Calculated properties

Compound & Space group & Method & Remark & Energy of mixing from TiIr3 and TiZn3 in the Pm-3m structure [meV/atom] \\
\hline
tetragonal Ti$_2$Zn$_5$Ir & I4/mmm & PET-OMAD-S (machine-learned potential) & doubtful: the cell and its end members may not have kept one structure & 20.20 \\